Simulation summary

With DFT-r2SCAN, we obtain for tetragonal Zr₂Np₂O₅Se₂ (No. 139) an electron effective mass in the ab plane of 0.58 m_e.
With r2SCAN+rVV10, we obtain for monoclinic ErHo₂Rb₃Te₆ (No. 12) a me* along b of 0.41 m_e, an electron effective mass along a of 0.41 m_e and a me* (⊥ ab) of 0.71 m_e.
With r2SCAN+rVV10, we obtain for orthorhombic ZnGdCsTe₂Se (No. 63) an electron effective mass along a of 0.36 m_e, a conduction-band effective mass along c of 0.77 m_e and a me* along b of 3.4 m_e.
With r2SCAN+rVV10, we obtain for rhombohedral Cs₈H₃Br₄Cl (No. 166) an electron effective mass in the ab plane of 0.59 m_e and a conduction-band effective mass along c of 0.77 m_e.
Calculations on monoclinic Cd₂KP₃O₁₀ (No. 11) with DFT-r2SCAN yield an electron effective mass along a direction 20° from [001] of 0.44 m_e, an effective mass of conduction electrons along a direction inclined 20° to the reciprocal lattice vector a* of 0.50 m_e and a me* along b of 0.54 m_e.
With r2SCAN+rVV10, we obtain for Y2OCl3 (C2/m) a me* along b of 2.0 m_e, an electron mass 2° off the a-axis of 2.1 m_e and an electron effective mass at 2° from the normal to the ab plane of 15 m_e.
With DFT-r2SCAN, we obtain for monoclinic VP₄ (No. 15) an electron mass 5° off the a-axis of 0.50 m_e, an electron effective mass at 5° from the normal to the ab plane of 1.1 m_e and a me* along b of 3.9 m_e.
With DFT-r2SCAN, we obtain for RbLi6NbO6 (R-3m) an electron effective mass in the ab plane of 5.5 m_e and a conduction-band effective mass along c of 5.3 m_e.
With DFT-r2SCAN, we obtain for monoclinic Au₂Ag₆Se₃S (No. 5) an electron mass 12° off the a-axis of 0.21 m_e and a me* perpendicular to that axis of 0.22 m_e.
With r2SCAN+rVV10, we obtain for monoclinic Hg₃SbBr₃ (No. 6) a me* along b of 0.062 m_e, an electron mass 17° off the a-axis of 0.36 m_e and an electron effective mass at 17° from the normal to the ab plane of 0.47 m_e.
Calculations on monoclinic IrGaSe₃ (No. 11) with r2SCAN+rVV10 yield a me* along b of 0.58 m_e, an electron mass 2° off the a-axis of 1.4 m_e and an electron effective mass at 2° from the normal to the ab plane of 3.5 m_e.
With r2SCAN+rVV10, we obtain for trigonal PuLiCsCl₆ (No. 163) an electron effective mass in the ab plane of 32 m_e.
Calculations on monoclinic Sn₂P₂S₆ (No. 12) with r2SCAN+rVV10 yield a me* along b of 0.37 m_e, an electron mass 13° off the a-axis of 0.43 m_e and an electron effective mass at 13° from the normal to the ab plane of 0.83 m_e.
Calculations on monoclinic RuI₃Br (No. 11) with r2SCAN+rVV10 yield a me* along b of 0.81 m_e, an electron effective mass along an axis tilted 8 degrees from [101] of 0.95 m_e and an electron effective mass along an axis tilted 5 degrees from [101̄] of 2.1 m_e.
With DFT-r2SCAN, we obtain for triclinic TaY₃O₇ (No. 1) an effective electron mass along a direction 5° from [010] of 2.9 m_e, an effective mass of conduction electrons along a direction inclined 27° to the reciprocal lattice vector a* of 18 m_e and an electron effective mass along an axis tilted 23 degrees from [101] of 25 m_e.
With DFT-r2SCAN, we obtain for BaCd(CO3)2 (R-3) an electron effective mass in the ab plane of 0.57 m_e and a conduction-band effective mass along c of 46 m_e.